Computed values

formula	symmetry	functional	cell volume V (Z = 1) [Å³]
MnNi<sub>7</sub>O<sub>16</sub>	No. 164	r2SCAN+U+rVV10	233.8